Q: What does DFT (r2SCAN) give for Sr3ZnPdO6 (R-3c)?
A: The G is 60.4 GPa, the Young's modulus E is 155 GPa, the Poisson ratio is 0.29, the calculated density is 5.95 g cm⁻³, the bulk modulus −V(∂P/∂V) is 120 GPa and the A^U is 0.25.